DFT results

Within DFT (PBEsol), ZnSiAs2 (zinc silicon diarsenide) (space group R3m) (+1% biaxial strain in the (11-20) plane) is found to have a near-Fermi-level density of states (DOS, window half-width ≈ 0.2 eV) of 0.152 states/eV per atom, a mean Fermi velocity ⟨vF⟩ of 4.355 10⁵ m/s, an energy relative to the unstrained structure of 1.590 meV per atom and a mean in-plane normal stress in the tension-positive convention of 1.127 GPa.